Compound  Space group  Case  Theory  Remark  Result
SrPdPtIn₅  Imm2, #44  -  r²SCAN  -  states at the Fermi level per eV per atom of its element (Sr 4d) 0.25; states at the Fermi level per eV per atom of its element (Pd 4d) 0.14; states at the Fermi level per eV per atom of its element (Pt 5d) 0.18; states at the Fermi level per eV per atom of its element (In 5s) 0.045; states at the Fermi level per eV per atom of its element (In 5p) 0.26
GaCrMoO₆  P4₂nm, #102  -  r2SCAN+U  -  elastic constant (C11) 286 GPa; elastic constant (C12) 202 GPa; elastic constant (C13) 148 GPa; elastic constant (C33) 452 GPa; elastic constant (C44) 111 GPa; elastic constant (C66) 210 GPa
ZrPtZn₂  Cmcm, #63  -  r²SCAN  -  electrons per atom (filled shells, Zr 4d) 3.3; band centre from the Fermi level (filled shells, Zr 4d) -2.25 eV; electrons per atom (filled shells, Pt 5d) 9.1; band centre from the Fermi level (filled shells, Pt 5d) -3.74 eV; electrons per atom (filled shells, Zn 3d) 9.9; band centre from the Fermi level (filled shells, Zn 3d) -7.40 eV
CaAu₃Ga  Pa3̄, #205  Ta at infinite dilution  r²SCAN  it replaces Ga  heat of solution at saturation 1.19 eV; change of volume 1.7 Å³ per solute atom
Sr₂YCu₂GaO₇  Ima2, #46  (411) face, top layer Sr, then Cu₂O₄ (out of Cu₂O₅) and Y₂O, from the bulk band edges  r²SCAN  -  surface electron affinity 4.06 eV
TiTaAlC  P6₃mc, #186  -  r²SCAN  -  volume 14.0 Å³/atom
B1 gallium nitride  -  absolute temperature 300 K  r²SCAN  -  median free path (heat carriers) 22 nm; median speed (heat carriers) 5.1 km/s; median lifetime (heat carriers) 4.3 ps
Pm-3m CoAl(110) on R-3m Bi2Se3(0001)  -  -  r2SCAN+rVV10 with HSE06 band edges  this method failed a lab check: a barrier's change between two metals on one substrate  hole barrier 0.87 eV
Pt₂CuIn  P4/mmm, #123  -  r²SCAN  -  permittivity at 633 nm (ε1) -4.7; permittivity at 633 nm (ε2) 18
Zr₃RhPd₂Al₃  P6̄2m, #189  (101̄0) face, film 6.2 angstroms in thickness  r2SCAN+rVV10  doubtful  density of states within about 0.2 eV of the Fermi level 0.963 states/eV per atom
Yb₂FeC₄  Ibam, #72  -  r²SCAN  -  plasma frequency 1.16 eV; rms Fermi velocity 0.93 ×10⁵ m/s; resistivity times mean free path 38.6 ×10⁻¹⁶ Ω m²; lowest plasma frequency 0.98 eV; highest plasma frequency 1.26 eV; resistivity times mean free path along best axis 33.5 ×10⁻¹⁶ Ω m²
BaCuInSe₃  Cmcm, #63  -  r2SCAN+rVV10  -  elastic constant (C11) 110 GPa; elastic constant (C12) 38.0 GPa; elastic constant (C13) 28.1 GPa; elastic constant (C22) 68.6 GPa; elastic constant (C23) 37.4 GPa; elastic constant (C33) 89.3 GPa